Simulation summary

Task: estimate the r²SCAN result for Rh7PtGa4 in P-1.
Answer: E<sub>hull</sub> 88 meV per atom, cohesive energy 5.01 eV/atom, density of states at the Fermi level 0.70 per eV per atom, bare Sommerfeld coefficient 19.7 mJ/(mol K²), density 11.81 g/cm³ and spin-orbit-corrected formation energy per atom -0.412 eV/atom

Q: What does r²SCAN give for BaNdCuO<sub>2</sub>(BO<sub>3</sub>) in P4bm?
A: The constant-volume heat capacity at 50 K is 34.2 J/(mol K), the constant-volume heat capacity at 100 K is 84.6 J/(mol K), the constant-volume heat capacity at 200 K is 141.3 J/(mol K), the constant-volume heat capacity at 298 K is 169.2 J/(mol K), the constant-volume heat capacity at 600 K is 203.4 J/(mol K) and the constant-volume heat capacity at 1000 K is 216.0 J/(mol K).

Q: What does PBEsol+DMFT give for a (110)-oriented film of PtCuAl (approximately 8 Å thick, with Ni on the outermost Cu sites)?
A: The Sommerfeld coefficient γ is 4.965 mJ/(mol K²).

Task: estimate the r²SCAN result for SrMg11Au in C2/m.
Answer: E<sub>hull</sub> 24 meV per atom, cohesive energy 2.00 eV/atom, density of states at the Fermi level 0.48 per eV per atom, bare Sommerfeld coefficient 14.7 mJ/(mol K²), density 2.99 g/cm³ and spin-orbit-corrected formation energy per atom -0.150 eV/atom

Q: What does r2SCAN+rVV10 give for amorphous Hf71La23Al6 oxynitride with 36% N (remark: a learned potential made the glass)?
A: The vibrational entropy at 300 K is 2.63 k_B per atom and the zero-point energy is 64.5 meV per atom.

Q: What does r2SCAN+rVV10 give for amorphous Al–P–Si–O (20.9 at.% Al, 8.2 at.% P, 6.4 at.% Si and 64.5 at.% O) (remark: a learned potential made the glass)?
A: The vibrational entropy at 300 K is 1.67 k_B per atom and the zero-point energy is 99.1 meV per atom.

Task: estimate the a learned potential, harmonic, at constant volume, without any electrons' part, on a structure that the potential relaxed and DFT didn't result for Ag24Sb7PS32 in Cm.
Answer: lattice specific heat C<sub>v</sub> at 298 K (harmonic phonons, ML potential) 1466 J/(mol K)

Task: estimate the r2SCAN+rVV10 result for BaSrMnSe<sub>3</sub> in Pnma.
Answer: constant-volume heat capacity at 50 K 65.4 J/(mol K), constant-volume heat capacity at 100 K 114.6 J/(mol K), constant-volume heat capacity at 200 K 139.2 J/(mol K), constant-volume heat capacity at 298 K 144.6 J/(mol K), constant-volume heat capacity at 600 K 148.2 J/(mol K) and constant-volume heat capacity at 1000 K 149.4 J/(mol K)

Task: estimate the r²SCAN result for Rb4KF6 in R-3c.
Answer: E<sub>hull</sub> 66 meV per atom, cohesive energy 3.42 eV/atom, density of states at the Fermi level 1.07 per eV per atom, bare Sommerfeld coefficient 27.8 mJ/(mol K²) and density 3.56 g/cm³

Q: What does r²SCAN give for La<sub>2</sub>Rh<sub>4</sub>ZnGe<sub>3</sub> in P-4m2?
A: The E<sub>hull</sub> is 1 meV per atom, the cohesive energy is 5.17 eV/atom, the density of states at the Fermi level is 0.65 per eV per atom, the bare Sommerfeld coefficient is 15.3 mJ/(mol K²) and the density is 8.72 g/cm³.

Task: estimate the r²SCAN result for YSc<sub>5</sub>In<sub>4</sub> in P4/mmm.
Answer: E<sub>hull</sub> 107 meV per atom, cohesive energy 3.81 eV/atom, density of states at the Fermi level 0.59 per eV per atom, bare Sommerfeld coefficient 14.0 mJ/(mol K²) and density 5.43 g/cm³

Q: What does r²SCAN give for La<sub>2</sub>PdGa<sub>2</sub> in C2/m?
A: The E<sub>hull</sub> is 19 meV per atom, the cohesive energy is 4.34 eV/atom, the density of states at the Fermi level is 0.34 per eV per atom, the bare Sommerfeld coefficient is 4.05 mJ/(mol K²) and the density is 7.39 g/cm³.

Q: What does PBEsol+DMFT give for CuAl2-type Ta<sub>2</sub>Ni?
A: The Sommerfeld coefficient γ is 7.941 mJ/(mol K²).

Task: estimate the r2SCAN+rVV10 result for amorphous Sb38Ge19Ag13Te30 (remark: a learned potential made the glass).
Answer: vibrational entropy at 300 K 5.74 k_B per atom and zero-point energy 19.1 meV per atom

Task: estimate the r2SCAN+U result for double perovskite Ca<sub>2</sub>FeSbO<sub>6</sub>.
Answer: constant-volume heat capacity at 50 K 21 J/(mol K), constant-volume heat capacity at 100 K 76 J/(mol K), constant-volume heat capacity at 200 K 156 J/(mol K), constant-volume heat capacity at 298 K 195 J/(mol K), constant-volume heat capacity at 600 K 233 J/(mol K) and constant-volume heat capacity at 1000 K 243 J/(mol K)

In the lab, V2B3 (Cmcm) shows a heat capacity of 83 J/(mol K) (298 K).
Task: estimate the r²SCAN result for V2B3 in Cmcm.
Answer: constant-volume heat capacity at 50 K 1.5 J/(mol K), constant-volume heat capacity at 100 K 16.0 J/(mol K), constant-volume heat capacity at 200 K 51.5 J/(mol K), constant-volume heat capacity at 298 K 77.0 J/(mol K), constant-volume heat capacity at 600 K 108.0 J/(mol K) and constant-volume heat capacity at 1000 K 118.0 J/(mol K)

Q: What does PBEsol+DMFT give for Cu2SiSe4 in I-42m?
A: The Sommerfeld coefficient γ is 13.076 mJ/(mol K²).

Task: estimate the r²SCAN result for Sc<sub>4</sub>CoPd<sub>2</sub> in R-3m.
Answer: E<sub>hull</sub> 91 meV per atom, cohesive energy 4.71 eV/atom, density of states at the Fermi level 0.49 per eV per atom, bare Sommerfeld coefficient 8.05 mJ/(mol K²) and density 5.59 g/cm³

Task: estimate the r²SCAN result for YPt2In in P63/mmc.
Answer: E<sub>hull</sub> 0.0 meV per atom, cohesive energy 5.54 eV/atom, density of states at the Fermi level 0.56 per eV per atom, bare Sommerfeld coefficient 5.28 mJ/(mol K²), density 12.22 g/cm³ and spin-orbit-corrected formation energy per atom -1.039 eV/atom

Task: estimate the PBEsol+DMFT result for VW3 in Fm-3m.
Answer: Sommerfeld coefficient γ 4.196 mJ/(mol K²)

Task: estimate the r²SCAN result for MgCo<sub>2</sub>B<sub>6</sub> in Immm.
Answer: E<sub>hull</sub> 71 meV per atom, cohesive energy 5.53 eV/atom, density of states at the Fermi level 0.19 per eV per atom, bare Sommerfeld coefficient 3.96 mJ/(mol K²) and density 4.58 g/cm³

Q: What does r²SCAN give for Sc2Cu3Al in P63/mmc?
A: The E<sub>hull</sub> is 2 meV per atom, the cohesive energy is 4.27 eV/atom, the density of states at the Fermi level is 0.60 per eV per atom, the bare Sommerfeld coefficient is 8.52 mJ/(mol K²) and the density is 5.52 g/cm³.

Task: estimate the PBEsol+DMFT result for ZrV<sub>3</sub>C<sub>4</sub> in Pm-3m.
Answer: Sommerfeld coefficient γ 11.984 mJ/(mol K²)

Experiment gives ScSi (Cmcm) a linear thermal expansion coefficient of 9.4 10⁻⁶/K (293 to 853 K).
Q: What does GGA-PBEsol give for scandium monosilicide (ScSi) in Pnma?
A: The wavenumber of the lowest-lying optical phonon at the Brillouin zone centre (negative if imaginary) is 147.9 1/cm, the directionally averaged linear coefficient of thermal expansion (CTE) at 300 K is 8.940 ppm/K, the macroscopic Grüneisen parameter at 300 K is 1.395, the C<sub>p</sub> at 300 K is 44.84 J/(mol K) and the 298.15 K entropy is 45.98 J/(mol K).

Q: What does r²SCAN give for Ca<sub>5</sub>Ir<sub>3</sub>O<sub>12</sub> in P-62m?
A: The vibrational entropy at 50 K is 18 J/(mol K), the vibrational entropy at 100 K is 80 J/(mol K), the vibrational entropy at 200 K is 234 J/(mol K), the vibrational entropy at 298 K is 374 J/(mol K), the vibrational entropy at 600 K is 678 J/(mol K) and the vibrational entropy at 1000 K is 922 J/(mol K).

Task: estimate the r2SCAN+rVV10 result for amorphous Hf78Y15Zr7 oxide (remark: a learned potential made the glass).
Answer: vibrational entropy at 300 K 2.47 k_B per atom and zero-point energy 66.2 meV per atom

Task: estimate the PBEsol+DMFT result for SrPtPdGa2 in I-4m2.
Answer: Sommerfeld coefficient γ 5.725 mJ/(mol K²)

Task: estimate the r²SCAN result for ordered Hf<sub>0.5</sub>Ti<sub>0.5</sub>O<sub>2</sub> in P1.
Answer: vibrational entropy at 50 K 3.3 J/(mol K), vibrational entropy at 100 K 12.3 J/(mol K), vibrational entropy at 200 K 34.2 J/(mol K), vibrational entropy at 298 K 54.3 J/(mol K), vibrational entropy at 600 K 98.7 J/(mol K) and vibrational entropy at 1000 K 135.0 J/(mol K)

Task: estimate the PBEsol+DMFT result for MoCu<sub>2</sub> in I4/mmm.
Answer: Sommerfeld coefficient γ 4.614 mJ/(mol K²)

Q: What does PBEsol+DMFT give for Ir8PdPt in P4/m?
A: The Sommerfeld coefficient γ is 28.08 mJ/(mol K²).

Q: What does GGA-PBEsol give for RuAl<sub>7</sub> in P4/mmm?
A: The wavenumber of the lowest-lying optical phonon at the Brillouin zone centre (negative if imaginary) is 91.82 1/cm, the directionally averaged linear coefficient of thermal expansion (CTE) at 300 K is 15.50 ppm/K, the macroscopic Grüneisen parameter at 300 K is 2.095, the C<sub>p</sub> at 300 K is 187.04 J/(mol K) and the 298.15 K entropy is 216.08 J/(mol K).

Task: estimate the r²SCAN result for BaCu4F12 in Im-3m.
Answer: E<sub>hull</sub> 50 meV per atom, cohesive energy 3.82 eV/atom, density of states at the Fermi level 0.10 per eV per atom, bare Sommerfeld coefficient 3.9 mJ/(mol K²) and density 4.39 g/cm³